Calculated properties

YInGa₂S₆ (C2/c) by r²SCAN shifted to the HSE06 gap → calculated excess of the optical onset over the energy gap 0.20 eV, lowest photon energy with direct absorption coefficient α_dir ≥ 10 μm⁻¹ 3.41 eV, α_dir(589 nm) 0.00 per μm, theoretical maximum power conversion efficiency of a 0.5 μm thick solar cell from direct absorption 11.3 %
CsLiZnPo₂ (I4̄m2) by r²SCAN shifted to the HSE06 gap with spin–orbit coupling → calculated excess of the optical onset over the energy gap 0.09 eV, lowest photon energy with direct absorption coefficient α_dir ≥ 10 μm⁻¹ 2.03 eV, α_dir(589 nm) 12 per μm, theoretical maximum power conversion efficiency of a 0.5 μm thick solar cell from direct absorption 25.3 %
lithium lead iodide (P2₁/m) by r²SCAN shifted to the HSE06 gap with spin–orbit coupling → calculated excess of the optical onset over the energy gap 0.03 eV, lowest photon energy with direct absorption coefficient α_dir ≥ 10 μm⁻¹ 2.89 eV, α_dir(589 nm) 0.00 per μm, theoretical maximum power conversion efficiency of a 0.5 μm thick solar cell from direct absorption 10.7 %
CaRhIrO₆ (P3̄1c) by r²SCAN shifted to the HSE06 gap → calculated excess of the optical onset over the energy gap 0.03 eV, lowest photon energy with direct absorption coefficient α_dir ≥ 10 μm⁻¹ 0.89 eV, α_dir(589 nm) 45 per μm, theoretical maximum power conversion efficiency of a 0.5 μm thick solar cell from direct absorption 27.1 %
RbAuSe2S (C2/c) by r²SCAN+rVV10 shifted to the HSE06 gap → calculated excess of the optical onset over the energy gap 0.21 eV, lowest photon energy with direct absorption coefficient α_dir ≥ 10 μm⁻¹ 2.50 eV, α_dir(589 nm) 0.00 per μm, theoretical maximum power conversion efficiency of a 0.5 μm thick solar cell from direct absorption 14.4 %
Sr₃Po₂Se (P3̄m1) by r²SCAN+rVV10 shifted to the HSE06 gap → calculated excess of the optical onset over the energy gap 0.47 eV, lowest photon energy with direct absorption coefficient α_dir ≥ 10 μm⁻¹ 2.98 eV, α_dir(589 nm) 0.00 per μm, theoretical maximum power conversion efficiency of a 0.5 μm thick solar cell from direct absorption 8.8 %
arsenic selenide (P2₁/m) by r²SCAN+rVV10 shifted to the HSE06 gap → calculated excess of the optical onset over the energy gap 0.17 eV, lowest photon energy with direct absorption coefficient α_dir ≥ 10 μm⁻¹ 1.51 eV, α_dir(589 nm) 48 per μm, theoretical maximum power conversion efficiency of a 0.5 μm thick solar cell from direct absorption 27.8 %
lanthanum titanium trioxide (R3̄c) by r²SCAN+U shifted to the HSE06 gap → calculated excess of the optical onset over the energy gap 0.50 eV, lowest photon energy with direct absorption coefficient α_dir ≥ 10 μm⁻¹ 2.50 eV, α_dir(589 nm) 0.00 per μm, theoretical maximum power conversion efficiency of a 0.5 μm thick solar cell from direct absorption 9.3 %
CsMg4BiSb2 (P4/mmm) by r²SCAN shifted to the HSE06 gap with spin–orbit coupling → calculated excess of the optical onset over the energy gap 0.88 eV, lowest photon energy with direct absorption coefficient α_dir ≥ 10 μm⁻¹ 2.47 eV, α_dir(589 nm) 3.3 per μm, theoretical maximum power conversion efficiency of a 0.5 μm thick solar cell from direct absorption 12.5 %
Rb₃Al₂Bi₃ (Cmcm) by r²SCAN+rVV10 shifted to the HSE06 gap → calculated excess of the optical onset over the energy gap 0.03 eV, lowest photon energy with direct absorption coefficient α_dir ≥ 10 μm⁻¹ 1.83 eV, α_dir(589 nm) 25 per μm, theoretical maximum power conversion efficiency of a 0.5 μm thick solar cell from direct absorption 26.7 %
SrSiAs₂ (C2/c) by r²SCAN+rVV10 shifted to the HSE06 gap → calculated excess of the optical onset over the energy gap 0.54 eV, lowest photon energy with direct absorption coefficient α_dir ≥ 10 μm⁻¹ 2.62 eV, α_dir(589 nm) 1.5 per μm, theoretical maximum power conversion efficiency of a 0.5 μm thick solar cell from direct absorption 17.2 %
Sr₅Bi₃F (I4/mcm) by r²SCAN+rVV10 shifted to the HSE06 gap → calculated excess of the optical onset over the energy gap 0.26 eV, lowest photon energy with direct absorption coefficient α_dir ≥ 10 μm⁻¹ 1.72 eV, α_dir(589 nm) 21 per μm, theoretical maximum power conversion efficiency of a 0.5 μm thick solar cell from direct absorption 13.5 %
CoMnFe(PO4)3 (Pm) by r²SCAN+U shifted to the HSE06 gap → calculated excess of the optical onset over the energy gap 0.22 eV, lowest photon energy with direct absorption coefficient α_dir ≥ 10 μm⁻¹ 3.04 eV, α_dir(589 nm) 0.00 per μm, theoretical maximum power conversion efficiency of a 0.5 μm thick solar cell from direct absorption 9.9 %
La₂MgCrO₆ (C2/m) by r²SCAN+U shifted to the HSE06 gap → calculated excess of the optical onset over the energy gap 0.27 eV, lowest photon energy with direct absorption coefficient α_dir ≥ 10 μm⁻¹ 3.65 eV, α_dir(589 nm) 0.00 per μm, theoretical maximum power conversion efficiency of a 0.5 μm thick solar cell from direct absorption 8.1 %
Fe₃IBr₇ (P1) by r²SCAN+U+rVV10 shifted to the HSE06 gap → calculated excess of the optical onset over the energy gap 0.06 eV, lowest photon energy with direct absorption coefficient α_dir ≥ 10 μm⁻¹ 2.18 eV, α_dir(589 nm) 7.1 per μm, theoretical maximum power conversion efficiency of a 0.5 μm thick solar cell from direct absorption 25.7 %
CsTlFe₂I₈ (P3̄) by r²SCAN+U+rVV10 shifted to the HSE06 gap → calculated excess of the optical onset over the energy gap 0.09 eV, lowest photon energy with direct absorption coefficient α_dir ≥ 10 μm⁻¹ 2.13 eV, α_dir(589 nm) 7.5 per μm, theoretical maximum power conversion efficiency of a 0.5 μm thick solar cell from direct absorption 20.6 %